Calculated properties

At the DFT-PBEsol level, Ge1 O8 Si1 Zr2 [Pmmm, No. 47] shows a unit-cell volume of 130.8 Å³ and a number of atoms in the cell of 12. At the MACE-MPA-0 (machine-learned potential) level, Cu3 Sn1 [P6_3/mmc, No. 194] shows a cell volume V (Z = 2) of 116.0 Å³. According to r2SCANh, α-LiAlH4 [P21/c] has a volume of the unit cell of 269.0 Å³ and a number of atoms in the cell of 24. At the DFT-r2SCAN level, YU2O6 [Immm] shows a unit cell volume of 233.1 Å³ and a number of atoms in the cell of 18.